{"compound": "C14 Laves phase HoRe2", "method": "r2SCAN", "absorption cross section per particle volume (C_abs/V) for a small sphere immersed in water, 400 to 700 nm [μm²/μm³]": 13, "absorption cross section per particle volume (C_abs/V) for a small sphere immersed in water, 700 to 1350 nm [μm²/μm³]": 3.3}
{"compound": "ZrNi2ZnAl4", "space_group": "I4/mmm", "method": "r2SCAN", "absorption cross section per particle volume (C_abs/V) for a small sphere immersed in water, 400 to 700 nm [μm²/μm³]": 12, "absorption cross section per particle volume (C_abs/V) for a small sphere immersed in water, 700 to 1350 nm [μm²/μm³]": 7.2}
{"compound": "Co2Pd", "space_group": "I4/mmm", "method": "r2SCAN", "absorption cross section per particle volume (C_abs/V) for a small sphere immersed in water, 400 to 700 nm [μm²/μm³]": 14, "absorption cross section per particle volume (C_abs/V) for a small sphere immersed in water, 700 to 1350 nm [μm²/μm³]": 3.1}
{"compound": "Y2ZrInN", "space_group": "P4/mmm", "method": "r2SCAN", "absorption cross section per particle volume (C_abs/V) for a small sphere immersed in water, 400 to 700 nm [μm²/μm³]": 15, "absorption cross section per particle volume (C_abs/V) for a small sphere immersed in water, 700 to 1350 nm [μm²/μm³]": 4.4}
{"compound": "La3YMg4", "space_group": "P4/mmm", "method": "r2SCAN", "absorption cross section per particle volume (C_abs/V) for a small sphere immersed in water, 400 to 700 nm [μm²/μm³]": 20, "absorption cross section per particle volume (C_abs/V) for a small sphere immersed in water, 700 to 1350 nm [μm²/μm³]": 4.7}
{"compound": "Ca2Cu3As4", "space_group": "Ibam", "method": "r2SCAN", "absorption cross section per particle volume (C_abs/V) for a small sphere immersed in water, 400 to 700 nm [μm²/μm³]": 12, "absorption cross section per particle volume (C_abs/V) for a small sphere immersed in water, 700 to 1350 nm [μm²/μm³]": 7.8}
{"compound": "Ba3YZn4", "space_group": "P4/mmm", "method": "r2SCAN", "absorption cross section per particle volume (C_abs/V) for a small sphere immersed in water, 400 to 700 nm [μm²/μm³]": 31, "absorption cross section per particle volume (C_abs/V) for a small sphere immersed in water, 700 to 1350 nm [μm²/μm³]": 7.4}
{"compound": "NbPt6Al", "space_group": "P4/mmm", "method": "r2SCAN", "absorption cross section per particle volume (C_abs/V) for a small sphere immersed in water, 400 to 700 nm [μm²/μm³]": 7.4, "absorption cross section per particle volume (C_abs/V) for a small sphere immersed in water, 700 to 1350 nm [μm²/μm³]": 2.5}
{"compound": "La2Rh12Si7", "space_group": "P-6", "method": "r2SCAN", "absorption cross section per particle volume (C_abs/V) for a small sphere immersed in water, 400 to 700 nm [μm²/μm³]": 15, "absorption cross section per particle volume (C_abs/V) for a small sphere immersed in water, 700 to 1350 nm [μm²/μm³]": 4.1}
{"compound": "Ba4Re6O19", "space_group": "I23", "method": "r2SCAN", "absorption cross section per particle volume (C_abs/V) for a small sphere immersed in water, 400 to 700 nm [μm²/μm³]": 16, "absorption cross section per particle volume (C_abs/V) for a small sphere immersed in water, 700 to 1350 nm [μm²/μm³]": 20}
{"compound": "Pt2RhTe6", "space_group": "P-31m", "method": "r2SCAN+rVV10", "absorption cross section per particle volume (C_abs/V) for a small sphere immersed in water, 400 to 700 nm [μm²/μm³]": 13, "absorption cross section per particle volume (C_abs/V) for a small sphere immersed in water, 700 to 1350 nm [μm²/μm³]": 3.9}
{"compound": "Ca2Rh3As", "space_group": "R-3m", "method": "r2SCAN", "absorption cross section per particle volume (C_abs/V) for a small sphere immersed in water, 400 to 700 nm [μm²/μm³]": 21, "absorption cross section per particle volume (C_abs/V) for a small sphere immersed in water, 700 to 1350 nm [μm²/μm³]": 4.9}